compound & symmetry & method & result \\
\hline
Zn3HgSe4 & P-43m, no. 215 & DFT (r2SCAN) & unit cell volume 194.5 Å³; number of formula units Z 1 \\
Yb2CuPo2O6(SO4)2 & P-1, no. 2 & r2SCAN+U & unit cell volume (21 atoms) 297.8 Å³ \\
Mg3SbH3 & Pm-3m, no. 221 & DFT-PBEsol & cell volume 141.4 Å³; number of atoms in the cell 7 \\
Tb2B2C3 & Cmmm, no. 65 & DFT-PBEsol & cell volume 158.6 Å³; number of atoms in the cell 14 \\
K2LuAgI6 & Fm-3m & PET-OMAD-S+D3(BJ) (machine-learned potential) & cell volume V 1535 Å³; number of formula units Z 4 \\
YHfGe & I4/mmm & DFT-PBEsol & unit cell volume 262.2 Å³; number of formula units Z 4; volume per atom 21.85 Å³ \\
Ba5CmO6 & C2/m, no. 12 & DFT (r2SCAN) & unit-cell volume (24 atoms) 479.3 Å³ \\
CdCl2 & R-3m & PBE+D3 & cell volume V (hexagonal axes, 9 atoms) 225.9 Å³ \\
wurtzite InN & P63mc, no. 186 & PET-OMat-S (machine-learned potential) & cell volume 64.35 Å³; number of atoms in the cell 4 \\
Sc5SiSe2S3 & C2/m & DFT-PBEsol & conventional cell volume 437.1 Å³; number of atoms in the cell 22 \\
TiAgBr6 & P-1, no. 2 & DFT-PBEsol & conventional cell volume 240.1 Å³; number of formula units Z 1 \\
AlGeTe & R-3m, no. 166 & r2SCAN+rVV10 & unit cell volume (hexagonal axes) 506.7 Å³; number of formula units Z 6; volume per atom 28.15 Å³ \\
In2Ga2SbN5 & R3m, no. 160 & DFT (r2SCAN) & volume of the conventional unit cell (hexagonal axes) 428.4 Å³; number of formula units Z 3 \\
SrCa3As2 & Immm, no. 71 & hybrid DFT (HSE06) & unit cell volume (12 atoms) 352.1 Å³; volume per atom 29.34 Å³ \\
B1 YSb & - & DFT (r2SCAN) & conventional cell volume (8 atoms) 239.4 Å³ \\
K2OsO2Br3Cl & Fmm2, no. 42 & MACE-MPA-0+D3(BJ) (machine-learned potential) & unit cell volume (36 atoms) 985.5 Å³ \\
Rh3Pb2S2 & R-3m, no. 166 & PET-OMAD-S (machine-learned potential) & volume of the unit cell (hexagonal axes, 21 atoms) 387.5 Å³ \\
Yb & Fm-3m & DFT (r2SCAN) & conventional cell volume 140.6 Å³; number of atoms in the cell 4; volume per atom 35.14 Å³ \\
CoNi2Si4 & R-3m & DFT-PBEsol & unit cell volume (hexagonal axes, 21 atoms) 265.1 Å³ \\
CsNb3O8 & Pmmn, no. 59 & hybrid DFT (HSE06) & volume of the conventional unit cell (24 atoms) 404.2 Å³ \\
Mn8Co & I4/mmm, no. 139 & DFT (r2SCAN) & unit cell volume (18 atoms) 253.1 Å³; volume per atom 14.06 Å³ \\
wurtzite MgTe & P63mc & hybrid DFT (HSE06) & unit-cell volume (4 atoms) 134.7 Å³; volume per atom 33.68 Å³ \\
BaSrRu2O6 & Imm2 & SevenNet-0 (machine-learned potential) & conventional cell volume (20 atoms) 260.9 Å³; volume per atom 13.05 Å³ \\
Ca4NH5 & Immm & DFT (r2SCAN) & unit cell volume 301.0 Å³; number of formula units Z 2 \\